| crystal | space group | theory | result |
|---|---|---|---|
| Zr2AuZn | #99 | DFT-PBEsol | unit cell volume (Z = 1) 75.16 Å³ |
| BaMg2AsBi | #156 | DFT-r2SCAN | volume of the unit cell (5 atoms) 152.3 Å³ |
| NbWS4 | Pm | r2SCAN+rVV10 | cell volume 112.1 Å³; number of formula units Z 1 |
| cubic Hf3N4 | I-43d | MACE-MPA-0 (machine-learned potential) | cell volume V (Z = 4) 298.2 Å³ |
| Pt4Al | #87 | DFT-PBEsol | unit cell volume (Z = 2) 148.0 Å³ |
| NiAs-type TiAs | - | DFT-r2SCAN | cell volume V (4 atoms) 70.48 Å³; volume per atom 17.62 Å³ |
| GaAlO3 | R3 | SevenNet-l3i5 (machine-learned potential) | unit cell volume (hexagonal axes) 296.7 Å³; number of atoms in the cell 30 |
| Cd2Al3GaSe8 | #5 | DFT-PBEsol | conventional cell volume 707.7 Å³; number of formula units Z 2 |
| MgLaLuO4 | #107 | DFT-PBEsol | unit cell volume 173.6 Å³; number of atoms in the cell 14 |
| Cu2ZnSnSe3S | #1 | DFT-PBEsol | cell volume (8 atoms) 175.0 Å³ |
| Al3BO6 | P-1 | DFT-r2SCAN | volume of the unit cell (Z = 2) 164.0 Å³; volume per atom 8.200 Å³ |
| Ag2In | #166 | DFT-PBE | volume of the unit cell (hexagonal axes, 9 atoms) 181.0 Å³ |
| Ag4AsSe5 | #79 | DFT-r2SCAN | unit-cell volume (Z = 2) 418.8 Å³; volume per atom 20.94 Å³ |
| ScInAl2N4 | #156 | PET-MAD-S 1.6 (machine-learned potential) | volume of the unit cell 101.3 Å³; number of formula units Z 1 |
| Cu(NH3)2(C2N3)2 | #14 | r2SCAN+rVV10 | conventional cell volume (38 atoms) 409.6 Å³ |
| Sc2TaCo | #44 | r2SCAN+rVV10 | unit cell volume (Z = 2) 143.7 Å³ |
| C14H14Cl2N2OHg | #2 | r2SCAN+D3(BJ) | cell volume (68 atoms) 737.2 Å³ |
| PtCoGeSi | #6 | DFT-PBEsol | unit cell volume (8 atoms) 109.7 Å³; volume per atom 13.72 Å³ |
| Ta5Sb | #10 | DFT-r2SCAN | volume of the conventional unit cell 110.4 Å³; number of formula units Z 1; volume per atom 18.40 Å³ |
| Na3NbS4 | #217 | revTPSS | volume of the conventional unit cell (16 atoms) 361.8 Å³ |
| Cu4Cl3Br | P3m1 | GFN1-xTB (tight binding) | volume of the conventional unit cell (8 atoms) 173.9 Å³ |
| SrMgSi | #131 | SevenNet-0 (machine-learned potential) | unit-cell volume 177.7 Å³; number of atoms in the cell 6 |
| MgZrZn6 | P4/mmm | DFT-PBEsol | unit-cell volume 126.3 Å³; number of atoms in the cell 8 |
| Mg3GaSn4 | #47 | DFT-r2SCAN | volume of the conventional unit cell (8 atoms) 185.7 Å³ |
| XA-type Fe2CoSi | - | BEEF-vdW | conventional cell volume (Z = 4) 176.7 Å³ |
| Cu2MgAlTe4 | I-42m | r2SCAN+rVV10 | volume of the unit cell (16 atoms) 447.4 Å³; volume per atom 27.96 Å³ |
| rock salt CeS | - | r2SCAN0 | volume of the unit cell (8 atoms) 195.6 Å³; volume per atom 24.45 Å³ |
| HfNbMo3 | #160 | OFR2 | volume of the conventional unit cell (hexagonal axes, 15 atoms) 250.9 Å³; volume per atom 16.72 Å³ |
| Hf2Ti2S7Se | #8 | DFT-PBEsol | conventional cell volume 497.9 Å³; number of formula units Z 2 |
| InB2N2P | #156 | DFT-PBE | volume of the unit cell (Z = 1) 67.71 Å³; volume per atom 11.29 Å³ |
| Co6Ge2Si | #189 | PET-OMat-S (machine-learned potential) | unit cell volume (9 atoms) 103.3 Å³ |
| GaSc3O6 | #148 | DFT-r2SCAN | unit cell volume (hexagonal axes, 30 atoms) 349.0 Å³ |